First-principles data

| Compound | Symmetry | Functional | Result |
|---|---|---|---|
| orthorhombic PtSi | - | DFT (PBEsol) | unit cell volume (8 atoms) 119.2 Å³ |
| In3 O8 Sc1 Sr2 | R-3m | r²SCAN+rVV10 | cell volume V (hexagonal axes, Z = 3) 622.1 Å³; volume per atom 14.81 Å³ |
| P3O5F3 | Cm | r²SCAN+D4 | cell volume (22 atoms) 341.9 Å³; volume per atom 15.54 Å³ |
| HfCr4Al3 | P4/mmm | rVV10 | conventional cell volume 118.9 Å³; number of formula units Z 1 |
| Ca5 F4 N4 Sr3 | Cm | DFT (LDA) | unit-cell volume (32 atoms) 504.4 Å³ |
| MgIn2ZnF6 | Fm-3m | SevenNet-l3i5 (machine-learned potential) | unit cell volume (40 atoms) 579.3 Å³ |
| Al1 Cu1 Nb1 Ru1 | F-43m | DFT (r2SCAN) | unit cell volume 230.6 Å³; number of atoms in the cell 16 |
| Bi1 Rh1 Se1 | P2_13 | PET-OMat-S+D3(BJ) (machine-learned potential) | unit-cell volume 250.3 Å³; number of atoms in the cell 12; volume per atom 20.86 Å³ |
| Al2 C4 Ta3 Ti3 | P3m1 | GAM | cell volume V 151.0 Å³; number of formula units Z 1 |
| KLaSiS4 | P21/m | DFT (r2SCAN) | unit cell volume 364.1 Å³; number of atoms in the cell 14 |
| Nb1 P1 Zr1 | Pnma | DFT (r2SCAN) | unit cell volume (Z = 4) 205.2 Å³ |
| Nd1 Te2 Tl1 | R-3m | r²SCAN+rVV10 | unit cell volume (hexagonal axes, 12 atoms) 432.7 Å³; volume per atom 36.06 Å³ |
| CaMg2Hf9N3 | P-3m1 | DFT (PBEsol) | unit cell volume 266.6 Å³; number of atoms in the cell 15; volume per atom 17.78 Å³ |
| Sn4 Zr5 | P6_3/mcm | r²SCAN+rVV10 | unit cell volume (18 atoms) 397.8 Å³ |
| CsKMg2SbAs | Imm2 | DFT (PBEsol) | unit cell volume 756.3 Å³; number of atoms in the cell 24 |
| Cd1 Co1 La2 Mg1 | P4/mmm | AM05 | unit-cell volume (Z = 1) 130.9 Å³ |